Simulation summary

| Crystal | Space group | Case | Method | Remark | Result |
|---|---|---|---|---|---|
| Tl2SnTe3 | Pnma | (111) surface | r2SCAN+rVV10 | perhaps lowered by a distortion | E_surf 0.34 J/m² |
| C16H16BrNO4 | Cc | - | r2SCAN+rVV10 | - | n-type DOS effective mass 13 m₀; 300 K effective density of conduction-band states N_C 1.2e+21 cm⁻³; CB1–CB2 separation 0.00 eV; hole effective mass 10 m₀; hole DOS mass m_dh 9.5 m₀; valence band effective density of states N_v at 300 K 7.4e+20 cm⁻³ |
| LaAuCu2 | Cmcm | - | AM05 | - | average DOS within approximately ±0.4 eV of the Fermi level 0.544 states/eV per atom |
| Mn2S3 | R-3 | - | r2SCAN meta-GGA | - | d_NN(Mn–S) 2.38 Å |
| Hf2Au | I4/mmm | - | r2SCAN meta-GGA | - | bulk modulus B 144 GPa |
| SrCa3Ni8 | R3m | - | r2SCAN meta-GGA | - | ⟨q_Bader⟩(Sr) 1.16 e; ⟨q_Bader⟩(Ca) 1.25 e; ⟨q_Bader⟩(Ni) -0.62 e |
| Ti5Si3B | P6_3/mcm | - | r2SCAN meta-GGA | - | G-modulus 121 GPa; Young's modulus 291 GPa; Poisson's ratio (μ) 0.20; theoretical density 4.43 g/cm3; incompressibility K 160 GPa; universal anisotropic index 0.02 |
| Ru2As3N | Pm | - | PET-MAD-S 1.6 (machine-learned potential) | - | ΔE_f 0.01 eV atom⁻¹ |
| ramsdellite MnO2 | Pnma | at 300 K | r2SCAN+U | - | median v_g of heat-carrying phonons along the κ_max direction 3.9 km/s; median relaxation time of heat-carrying phonons along the highest-κ direction 16 ps |
| RuPS | P2_1/c | - | r2SCAN meta-GGA | - | frequency of the highest phonon mode 481 cm^-1; phonon band centre 309 cm^-1; T_D derived from the average phonon frequency 593 K; largest phonon DOS gap 0 cm^-1; phonon zero-point energy E_ZP 57.5 meV per atom; constant-volume specific heat capacity at 298 K 0.376 J g⁻¹ K⁻¹ |
| Ti2GaN MAX phase | - | dilute Cu dopant | r2SCAN meta-GGA | - | enthalpy of solution of Cu 0.35 eV; dissolution energy of copper at saturation 0.35 eV; volume change per Cu solute atom -0.8 Å3; heat of solution at saturation minus that from the element 0.00 eV |
| PdZn2In | Cmcm | - | r2SCAN meta-GGA | - | reflectance dip wavelength 600 nm; reflectivity at the dip 62 % |
| hexagonal Ta3AlC2(0001)/tetragonal Rb2HgO2(001) junction | - | - | r2SCAN+rVV10 | this method failed a lab check: work of separation | interface separation energy 0.338 J/m² |
| FeCo6Pt7 | C2/m | +1% biaxial strain in the (001) plane | PET-OMat-S (machine-learned potential) | - | E_strained − E_unstrained 2.405 meV per atom; average in-plane stress (tensile positive) 2.842 GPa |
| Rh2O3(II)-type Al2O3 | - | substitutional Mn on the Al site | HSE06 hybrid DFT | - | E(+/0) - E_VBM 2.31 eV; donor ionization energy (+/0) 5.18 eV; acceptor ionization energy (0/-) 3.66 eV; E_CBM - E(0/-) 3.83 eV |
| LaMg3N3 | Pnma | - | r2SCAN meta-GGA | - | ΔE_f -0.97 eV atom⁻¹ |
| tetragonal Sn(100)/cubic GaN(110) junction | - | - | r2SCAN+rVV10 | - | shortest film–substrate distance 2.25 Å; interface dipole potential step ΔV -0.33 eV |
| YbPd2Si | Pnma | - | r2SCAN meta-GGA | - | magnetic moment 0.09 μ_B/atom |
| AgGaSn2 | P4/mmm | - | r2SCAN meta-GGA | - | principal EFG component V_zz at the Ag site -0.56 ×10²¹ V/m²; (V_xx − V_yy)/V_zz at the Ag site 0.00; principal EFG component V_zz at the Ga site -0.96 ×10²¹ V/m²; (V_xx − V_yy)/V_zz at the Ga site 0.00; Ga NQCC (absolute value) 3.96 MHz; highest Ga NQR frequency 1.98 MHz |
| Tb2RuGe2 | C2/m | - | r2SCAN meta-GGA | - | occupation n_5d per Tb atom 2.1; occupied Tb 5d band centre relative to E_F -2.33 eV; occupation n_4d per Ru atom 7.4; occupied Ru 4d band centre relative to E_F -2.27 eV; occupation n_4s per Ge atom 1.3; occupied Ge 4s band centre relative to E_F -8.95 eV |
| SrLa2O4 | Cmcm | - | r2SCAN meta-GGA | - | volume per atom 17.4 Å³ per atom |
| KMgSb | P4/nmm | - | DD-RSH-CAM with spin-orbit coupling | - | calculated E_g^dir − E_g (DD-RSH-CAM) 0.01 eV |
| RbV3Cl12 | P-3 | - | r2SCAN+U+rVV10 | - | density of states at the Fermi level 0.68 per eV per atom |
| LaPS4 | I4_1/acd | substitutional Eu on the La site, site 8b at 0 0.25 0.12, in the growth that favours it most | r2SCAN+rVV10 with HSE06 band edges | - | E_form at the VBM (q = +1) 0.12 eV; E_form at the VBM (q = 0) -0.03 eV; E_form at the VBM (q = -1) 1.75 eV |